Calculated properties

1. AuErO3 (P2_1/m): r2SCAN shifted to the HSE06 gap (remark: 4f levels left out) calculated excess of the optical onset over the energy gap 0.42 eV, photon energy at which the direct absorption coefficient reaches 10 μm⁻¹ 3.63 eV, coefficient of direct absorption for 589 nm light 0.00 per μm, ideal PCE at 0.5 μm absorber thickness (direct transitions only) 4.6 %
2. AgIn2SbTe2 (Cmc2_1): r2SCAN+rVV10 √⟨u²⟩ per Cartesian component for Ag at 298 K 0.179 angstrom, √⟨u²⟩ per Cartesian component for In at 298 K 0.147 angstrom, √⟨u²⟩ per Cartesian component for Sb at 298 K 0.142 angstrom, √⟨u²⟩ per Cartesian component for Te at 298 K 0.136 angstrom
3. cubic VN (100)/tetragonal Pb2ZrTiO6 (110) [perovskite (100)] junction: r2SCAN+rVV10 minimum distance across the interface d_min 2.03 angstrom, interface dipole potential step ΔV 0.86 eV
4. La2Pt4Sc3 (P2_1/c): r²SCAN average net Bader charge per La atom 1.47 e, average net Bader charge per Sc atom 1.59 e, average net Bader charge per Pt atom -1.93 e
5. CaMg2Sn2Sr (P3m1): HSE calculated E_gap with SO coupling 0.00 eV
6. C30H26F8S2 (P-1): r2SCAN+rVV10 energy above the convex hull 197 meV/atom, energy of cohesion 4.92 eV per atom, density 1.64 g cm⁻³
7. CoAl (110)/rhombohedral trifluoride-type AlF3 (10−10) interface: r2SCAN+rVV10 (remark: this method failed a lab check: a work of adhesion's change between two substrates) interfacial work of separation 0.160 J/m2, W_adh (upper limit 2 × metal surface energy) 0.164 J/m2, wetting angle θ 160 deg
8. BiInTi (Fddd): r²SCAN bismuth 6s occupation number per atom 1.7, Bi 6s-band center vs. EF (occupied states) -11.17 eV, bismuth 6p occupation number per atom 3.3, Bi 6p-band center vs. EF (occupied states) -3.02 eV